Calculated properties

Calculations on trigonal PtSe$_{2}$(0001) deposited on rhombohedral Al$_{2}$O$_{3}$(0001) with r2SCAN+rVV10 (remark: this method failed a lab check: work of separation) yield a work per unit area to separate the interface into two free surfaces of 0.470 J m⁻².